Simulation summary

When Lu2PBi [P4/nmm, tetragonal] is calculated with r²SCAN, the conventional cell volume is 228.3 Å³ and the number of atoms in the cell is 8.
When PdCu4Al2 [R-3m, rhombohedral] is calculated with PBEsol, the conventional cell volume (hexagonal axes, 21 atoms) is 264.2 Å³.